Calculated properties

Task: estimate the HSE06 hybrid DFT result for the Sn 3d5/2 core level of monoclinic Pt₂SnY₂ (C2/c, no. 15).
Answer: electron binding energy with the Fermi level taken as zero 482.14 eV